{"compound": "Cr₃MnSi₄", "space_group": "R3, rhombohedral", "system": "double counting: fixed, bands: r2scan, kelvin: 600", "method": "r²SCAN+DMFT at 600 K with a fixed double counting", "relative DMFT spectral weight of the magnetic ions at the poorer gap edge (taken as 0 for no gap or a gap set by a wide band) [%]": 0.00, "electronic heat capacity coefficient by DMFT [mJ/(mol K²)]": 41.6}
{"compound": "lacunar spinel GaV₄Se₈", "space_group": "F4̄3m, cubic", "method": "r2SCAN", "distance to the convex hull [meV per atom]": 1, "E_coh per atom [eV/atom]": 4.13, "DOS(E_F) [per eV per atom]": 0.06, "band-structure Sommerfeld coefficient γ_band [mJ/(mol K²)]": 1.9, "crystallographic density D_x [g cm⁻³]": 5.66}
{"compound": "FeCo3B4", "space_group": "Pm", "method": "PBEsol+DMFT at 600 K with a fixed double counting", "relative DMFT spectral weight of the magnetic ions at the poorer gap edge (taken as 0 for no gap or a gap set by a wide band) [%]": 0.00, "electronic heat capacity coefficient by DMFT [mJ/(mol K²)]": 30.32}
{"compound": "HfAu₃", "space_group": "Pmmn, orthorhombic", "method": "r2SCAN", "vibrational entropy at 50 K [J/(mol K)]": 32.4, "vibrational entropy at 100 K [J/(mol K)]": 82.0, "vibrational entropy at 200 K [J/(mol K)]": 145.2, "vibrational entropy at 298 K [J/(mol K)]": 184.0, "vibrational entropy at 600 K [J/(mol K)]": 253.2, "vibrational entropy at 1000 K [J/(mol K)]": 304.0}